Simulation summary

compound, space group, theory, bulk modulus [GPa]
VW2Cr3, P4/mmm, r2SCAN meta-GGA, 229
Zr5Mn, Cmmm, r2SCAN meta-GGA, 106
Ca3PtZn3, C2/m, r2SCAN meta-GGA, 44
HgSbSe, R-3m, r2SCAN+rVV10, 32